Electrons in Ag2HgSnSeS3 [Cm] was studied in r2SCAN + spin-orbit coupling (remark: The undoped crystal's own electrons and holes change the coefficient by 10 μV/K or more up to 10¹⁸ per cm³ at 600 K and up to 10¹⁹ at 900 K, and the second set's often at heavier doping and lower temperature too. Those values hang on the gap, and on giving electrons and holes the same relaxation time. r2SCAN usually makes a gap too narrow. HSE06 gives these bands a gap of 0.83 eV), where its thermoelectric power (TEP) at 900 K with doping of 1e+18 per cubic centimetre equals -104 μV/K, its thermoelectric power (TEP) at 900 K with doping of 1e+19 per cubic centimetre equals -127 μV/K and its thermoelectric power (TEP) at 900 K with doping of 1e+20 per cubic centimetre equals -74 μV/K.

Within r2SCAN + spin-orbit coupling, holes in Bi3Te2S [P-3m1] (remark: The undoped crystal's own electrons and holes change the coefficient by 10 μV/K or more up to 10¹⁹ per cm³ at 300 K, up to 10²⁰ at 600 K and up to 10²⁰ at 900 K, and the second set's often at heavier doping and lower temperature too. Those values hang on the gap, and on giving electrons and holes the same relaxation time. r2SCAN usually makes a gap too narrow. HSE06 gives these bands a gap of 0.04 eV) is found to have a thermoelectric power (TEP) at 900 K with doping of 1e+21 per cubic centimetre of 46 μV/K.

Electrons in the conduction band of tetragonal ZnInGaSe₄ [I4̄, no. 82] was studied in HSE06 + spin-orbit coupling, where its thermoelectric power (TEP) at 900 K with doping of 1e+18 per cubic centimetre equals -406 μV/K, its thermoelectric power (TEP) at 900 K with doping of 1e+19 per cubic centimetre equals -217 μV/K and its thermoelectric power (TEP) at 900 K with doping of 1e+20 per cubic centimetre equals -80 μV/K.

Hole carriers in monoclinic BaBiO₂(NO₃) [Cm, no. 8] was studied in HSE06 + spin-orbit coupling, where its thermoelectric power (TEP) at 900 K with doping of 1e+18 per cubic centimetre equals 738 μV/K, its thermoelectric power (TEP) at 900 K with doping of 1e+19 per cubic centimetre equals 540 μV/K, its thermoelectric power (TEP) at 900 K with doping of 1e+20 per cubic centimetre equals 343 μV/K and its thermoelectric power (TEP) at 900 K with doping of 1e+21 per cubic centimetre equals 151 μV/K.

Electrons in the conduction band of orthorhombic La₂ScSbO₇ [Imma, no. 74] was studied in HSE06 + spin-orbit coupling, where its thermoelectric power (TEP) at 900 K with doping of 1e+18 per cubic centimetre equals -563 μV/K, its thermoelectric power (TEP) at 900 K with doping of 1e+19 per cubic centimetre equals -366 μV/K, its thermoelectric power (TEP) at 900 K with doping of 1e+20 per cubic centimetre equals -181 μV/K and its thermoelectric power (TEP) at 900 K with doping of 1e+21 per cubic centimetre equals -52 μV/K.

Electrons in the conduction band of orthorhombic HgCd₃O₄ [Pmn2₁, no. 31] was studied in HSE06 + spin-orbit coupling, where its thermoelectric power (TEP) at 900 K with doping of 1e+18 per cubic centimetre equals -280 μV/K, its thermoelectric power (TEP) at 900 K with doping of 1e+19 per cubic centimetre equals -195 μV/K and its thermoelectric power (TEP) at 900 K with doping of 1e+20 per cubic centimetre equals -75 μV/K.

Hole carriers in monoclinic SrAg₂GeSe₂S₂ [C2, no. 5] was studied in HSE06 + spin-orbit coupling, where its thermoelectric power (TEP) at 900 K with doping of 1e+18 per cubic centimetre equals 525 μV/K, its thermoelectric power (TEP) at 900 K with doping of 1e+19 per cubic centimetre equals 330 μV/K and its thermoelectric power (TEP) at 900 K with doping of 1e+20 per cubic centimetre equals 151 μV/K.

Electrons in the conduction band of rhombohedral GeSb₂Se₄ [R3̄m, no. 166] was studied in HSE06 + spin-orbit coupling, where its thermoelectric power (TEP) at 900 K with doping of 1e+18 per cubic centimetre equals -45 μV/K, its thermoelectric power (TEP) at 900 K with doping of 1e+19 per cubic centimetre equals -245 μV/K and its thermoelectric power (TEP) at 900 K with doping of 1e+20 per cubic centimetre equals -168 μV/K.